We ran DFT (r2SCAN) on Ag₃Rh₃Co₆Al₄ [Cm, monoclinic] and found that its unit-cell volume (32 atoms) is 428.4 Å³.
We ran DFT (r2SCAN) on CaRhGeSi [Cmcm] and found that its unit-cell volume (Z = 4) is 304.6 Å³.
When Sr₂HoMn₃O₇ [Pmmm, orthorhombic] is calculated with PBE+U, the unit cell volume is 179.3 Å³ and the number of formula units Z is 1.
When CoNiAl5 [Cm] is calculated with DFT (PBEsol), the volume of the unit cell (14 atoms) is 190.3 Å³.
We ran DFT (r2SCAN) on MgZnNb2N4 [R3m] and found that its conventional cell volume (hexagonal axes) is 261.1 Å³ and its number of atoms in the cell is 24.
We ran PET-OMat-S (machine-learned potential) on ZrTiN₂ [P3m1, trigonal] and found that its unit cell volume is 130.6 Å³ and its number of atoms in the cell is 12.
We ran PET-OMAD-S (machine-learned potential) on Hf₃NiC [Cmcm, orthorhombic] and found that its volume of the conventional unit cell is 314.7 Å³ and its number of formula units Z is 4.
When NaBF₄ [I4₁/amd, tetragonal] is calculated with DFT (PBE), the cell volume is 299.3 Å³, the number of atoms in the cell is 24 and the volume per atom is 12.47 Å³.
We ran DFT (r2SCAN) on CaYSe₂ [Imma, orthorhombic] and found that its unit-cell volume (32 atoms) is 792.3 Å³.
We ran PET-OMAD-S (machine-learned potential) on Sc₄Pd₄Cu₄Ga₂AlIn [I4̄2m, tetragonal] and found that its unit-cell volume is 494.2 Å³ and its number of formula units Z is 2.
When Zn₂SiO₄ [I4̄2m, tetragonal] is calculated with DFT (PBEsol), the conventional cell volume (Z = 2) is 172.3 Å³.
We ran DFT (PBEsol) on KMgP [P4/nmm, tetragonal] and found that its volume of the unit cell (Z = 2) is 147.1 Å³ and its volume per atom is 24.51 Å³.
When Sn2Ge3Si3 [Pm] is calculated with r²SCAN+SOC, the unit cell volume (8 atoms) is 195.2 Å³.
We ran DFT (r2SCAN) on LaIn3 [Pm-3m] and found that its unit-cell volume is 108.3 Å³ and its number of formula units Z is 1.
We ran DFT (PBEsol) on Mg₈S₅Se₃ [P3m1, trigonal] and found that its unit-cell volume (16 atoms) is 381.7 Å³.
When BaBi₂F₈ [C2/m, monoclinic] is calculated with hybrid DFT (HSE06), the volume of the conventional unit cell is 337.9 Å³, the number of atoms in the cell is 22 and the volume per atom is 15.36 Å³.
We ran DFT (r2SCAN) on Ta₃Mo [Immm, orthorhombic] and found that its volume of the unit cell is 138.9 Å³ and its number of formula units Z is 2.
We ran MACE-MPA-0 (machine-learned potential) on TiCo₆Si₂Ge₄ [P6̄m2, hexagonal] and found that its unit-cell volume is 165.5 Å³ and its number of formula units Z is 1.
We ran DFT (PBEsol) on rock-salt BaTe [Fm-3m] and found that its cell volume V (8 atoms) is 335.4 Å³.
When Zr₂Ti₂AsSb [I4mm, tetragonal] is calculated with DFT (r2SCAN), the unit cell volume is 229.6 Å³, the number of atoms in the cell is 12 and the volume per atom is 19.14 Å³.
When Bi₈IrSi₇O₂₈ [P1, triclinic] is calculated with DFT (r2SCAN), the unit cell volume (Z = 1) is 607.2 Å³.
We ran DFT (PBEsol) on Mg₂B₂C [C2/m, monoclinic] and found that its cell volume (10 atoms) is 131.0 Å³.
When zinc blende BePo is calculated with DFT (r2SCAN), the volume of the unit cell is 202.3 Å³ and the number of atoms in the cell is 8.
When LiCdMnCl₆ [P4₂nm, tetragonal] is calculated with r²SCAN+U, the cell volume (Z = 2) is 419.0 Å³.